Calculated properties

* Sr₂NF (strontium nitride fluoride) [#166]: LDA lowest optical phonon at the zone centre (negative if imaginary) 112.0 cm⁻¹, mean electronic relative permittivity 4.896, long-wavelength refractive index (mean over directions) 2.213
* PbCd4Se5 [I-4]: PET-OMAD-S (machine-learned potential) lowest optical phonon at the zone centre (negative if imaginary) 30.68 cm⁻¹
* Li₂RbCs₃P₂ [#6], +3% uniaxial strain along [100]: r²SCAN lowest optical phonon at the zone centre (negative if imaginary) 36.98 cm⁻¹, mean electronic relative permittivity 5.450, long-wavelength refractive index (mean over directions) 2.335
* Al₃Rh₂Mn [#123], +2% biaxial strain in the (110) plane: PBEsol lowest optical phonon at the zone centre (negative if imaginary) 110.5 cm⁻¹
* CdGeAsSb [#9]: GAM lowest optical phonon at the zone centre (negative if imaginary) 42.57 cm⁻¹
* In₂RuLi [#225]: PBEsol lowest optical phonon at the zone centre (negative if imaginary) 147.0 cm⁻¹, electron-phonon coupling constant λ 0.307, electrons' mean free path at 300 K 10.41 nm
* SiGeN₂O [#1], +1.5% biaxial strain in the (001) plane, other dimensions held: PBEsol lowest optical phonon at the zone centre (negative if imaginary) 142.1 cm⁻¹
* SrMgZnGa2 [I-4m2], at 1 GPa: PET-OMat-S (machine-learned potential) lowest optical phonon at the zone centre (negative if imaginary) 86.14 cm⁻¹
* IrLu₂MgO₆ [#148], on the lattice of MgLu2CoO6: SevenNet-l3i5 (machine-learned potential) lowest optical phonon at the zone centre (negative if imaginary) 82.60 cm⁻¹
* NiSc₂Sb [#38], on the lattice of Sc2NiAs: r²SCAN lowest optical phonon at the zone centre (negative if imaginary) 112.1 cm⁻¹
* Ta2VCo2Cu [C2/m]: r²SCAN lowest optical phonon at the zone centre (negative if imaginary) 88.44 cm⁻¹
* NiSn₃N [#63]: r²SCAN lowest optical phonon at the zone centre (negative if imaginary) -203.9 cm⁻¹
* LiCuPt₂ [#225]: HSE06 lowest optical phonon at the zone centre (negative if imaginary) 120.2 cm⁻¹
* Zn₂Ag₄Ge [#65]: PET-OMat-S (machine-learned potential) lowest optical phonon at the zone centre (negative if imaginary) 45.28 cm⁻¹
* Pb3Sn2Se4Te [R3m], +4.5% shear strain between [0001] and [1-100]: PET-MAD-S 1.6 (machine-learned potential) lowest optical phonon at the zone centre (negative if imaginary) 24.89 cm⁻¹
* ZnRhIr₂ [#25]: PBEsol lowest optical phonon at the zone centre (negative if imaginary) 121.1 cm⁻¹, electron-phonon coupling constant λ 0.335, electrons' mean free path at 300 K 5.931 nm
* HgCs₂GeSe₄ [#121], -3.6% uniaxial strain along [110], other dimensions held: PBEsol lowest optical phonon at the zone centre (negative if imaginary) 35.93 cm⁻¹, mean electronic relative permittivity 6.157, long-wavelength refractive index (mean over directions) 2.481
* AlInS₂ [#2]: PBEsol lowest optical phonon at the zone centre (negative if imaginary) 19.82 cm⁻¹
* SnFe₄Y₂Si₃ [#38]: PBEsol (remark: doubtful: it relaxed to a cell whose proportions differ from the given one's by over 8%) lowest optical phonon at the zone centre (negative if imaginary) 95.46 cm⁻¹
* CuSrGe₃ [#107], on the lattice of SrPtGe3: PBEsol lowest optical phonon at the zone centre (negative if imaginary) 90.84 cm⁻¹
* Ru₂Nb₅Ta [#139]: HSE06 lowest optical phonon at the zone centre (negative if imaginary) 128.7 cm⁻¹
* InBi (indium monobismuthide) [#129], +0.75% shear strain between [100] and [001]: PET-OMat-S (machine-learned potential) lowest optical phonon at the zone centre (negative if imaginary) 31.28 cm⁻¹
* AuIn2AsTe2 [I-4m2]: r²SCAN lowest optical phonon at the zone centre (negative if imaginary) 16.82 cm⁻¹
* BaNi2Pb2O7 [I4/mmm], on the lattice of BaNi2Sn2O7: SevenNet-0 (machine-learned potential) lowest optical phonon at the zone centre (negative if imaginary) 68.52 cm⁻¹